DFT results

Within r2SCAN+rVV10, amorphous germanium-silicon-tellurium (10 at.% Ge, 37 at.% Si and 53 at.% Te) (remark: a learned potential made the glass; this method failed its lab check; its conductivities tend to be low) is found to have a κAF(300 K) of 0.130 W m⁻¹ K⁻¹ and a 300 K thermal diffusivity of 0.112 mm²/s. La3MgPd12 [P4/mmm, tetragonal] was studied in DFT-r2SCAN, where its (ρλ)_max (worst transport axis) equals 33.7 ×10⁻¹⁶ Ω m². HgTi2O5 [P-1, triclinic] was studied in r2SCANh, where its enthalpy of formation equals -2.57 eV per atom. Ba6PtTi5O18 [P3m1, trigonal] was studied in DFT-r2SCAN, where its rms atomic displacement of barium per Cartesian direction at 298 K equals 0.079 angstrom, its rms atomic displacement of platinum per Cartesian direction at 298 K equals 0.053 angstrom, its rms atomic displacement of titanium per Cartesian direction at 298 K equals 0.069 angstrom and its rms atomic displacement of oxygen per Cartesian direction at 298 K equals 0.082 angstrom. Within DFT-r2SCAN, BaMgH4 [Cmcm] is found to have an energy offset between the first and second valence bands of 1.50 eV. The nitrogen vacancy (V_N) in ZnGaON [Pca21, orthorhombic] was studied in DFT-HSE06 (remark: further charges may be stable), where its (+3/+1) transition level above the valence band equals 0.70 eV, its (+3/+1) transition level below the conduction band equals 1.97 eV, its (+1/0) donor level above the valence band equals 2.65 eV and its (+1/0) donor level below the conduction band equals 0.03 eV. Rb3Re2NCl10 [I4/mmm] was studied in r2SCAN+rVV10, where its CBM effective mass equals 3.00 mₑ. Within DFT-r2SCAN, CaSc2Zn3 [P4/mmm] (remark: metallic, and in good metals electrons carry most of the heat) is found to have a Pugh's ratio B/G of 1.59, a compressional wave velocity of 5.08 km s⁻¹, a shear-wave speed cs of 2.97 km s⁻¹, a Debye sound velocity vD of 3.30 km s⁻¹, a ΘD of 361 K and a minimal lattice thermal conductivity (k_min) of 0.83 W m⁻¹ K⁻¹. Within DFT-r2SCAN, NiSn2Te2F2 [P-4m2, tetragonal] is found to have an ε2 at 0.5 eV excluding the intraband (Drude) term of 19, an ε2 at 0.75 eV excluding the intraband (Drude) term of 5.2, an ε2 at 1 eV excluding the intraband (Drude) term of 1.9, an ε2 at 1.25 eV excluding the intraband (Drude) term of 1.6, an ε2 at 1.5 eV excluding the intraband (Drude) term of 4.3 and an ε2 at 2 eV excluding the intraband (Drude) term of 11. Within r2SCAN+U, Ba2Mo2F11 [P32, trigonal] is found to have an average Bader charge of Ba of 1.75 e, an average Bader charge of Mo of 2.39 e and an average Bader charge of F of -0.75 e. Zr2CoPdZn [P21/m, monoclinic] was studied in DFT-r2SCAN, where its N(EF) equals 0.56 per eV per atom. Within r2SCAN+D4, the (0001) surface of Bi4SeS2 [R-3m] is found to have a surface energy σ of 0.17 J/m2.